In experiments on MnO2 (P42/mnm), the standard entropy is 53 J/(mol K) (pyrolusite, 298 K). PBEsol, harmonic gives β-MnO2 (space group P42/mnm) a GGA-PBEsol frequency of the leading phonon instability (negative, 0 if absent) of 0 1/cm, an ω_max (PBEsol phonons) of 771 1/cm, a ⟨ω_ph⟩ from PBEsol of 425 1/cm, a top-to-bottom frequency ratio of the lowest-lying gap in the PBEsol phonon spectrum (1 when there is no gap) of 1.06, a ZPE (PBEsol) of 78.9 meV atom⁻¹ and a PBEsol vibrational entropy S_vib at 298 K of 41.4 J/(mol K).